DFT results

Calculations on BaFe4Sb2O12 [I4/m, No. 87] with r2SCAN+U yield an electron effective mass of 8.70 m0. Calculations on Ba2PrSbO6 [R-3] with r²SCAN yield an electron effective mass of 0.52 m0.